Simulation summary

Compound	Space group	Case	Functional	Result
Ag2MgSnS4	P-42m	Sb on Sn's site, in the growth that favours it most	r2SCAN with HSE06 band edges	formation energy with Fermi level in mid gap 0.72 eV
Pt2CuZn	P4/mmm	-	vdW-DF-cx	density of states within about 0.4 eV of the Fermi level 0.555 states/eV per atom
HfSnTe4	Cmc21	-	r2SCAN+rVV10	formation energy -0.6 eV/atom
PbIn2NpBr8	P2/m	-	r2SCAN+rVV10	formation energy -1.1 eV/atom